Simulation summary

Al4Co5Hf [P4/mmm, No. 123] by r2SCAN meta-GGA → cell volume V 123.5 Å³, number of atoms in the cell 10, volume per atom 12.35 Å³